PBEsol+SOC predicts that Ag3Cd (Pm-3m) has a unit cell volume of 69.25 Å³, a number of formula units Z of 1 and a volume per atom of 17.31 Å³. BEEF-vdW predicts that Ti2RuRh5 (I4/mmm) has a unit-cell volume (16 atoms) of 230.5 Å³. r2SCAN gives TiFe2Co5 (P4/mmm) a cell volume (Z = 1) of 93.92 Å³. r2SCAN predicts that Sn6Ge2Te5Se3 (Immm) has a volume of the conventional unit cell of 929.2 Å³ and a number of formula units Z of 2.